{"compound": "HgZnS2", "space_group": "Pmn2_1, no. 31", "system": "S_Zn, defect formation energy minimized over growth conditions", "method": "r²SCAN with HSE06 band edges", "defect formation enthalpy with the Fermi energy at midgap [eV]": 1.62}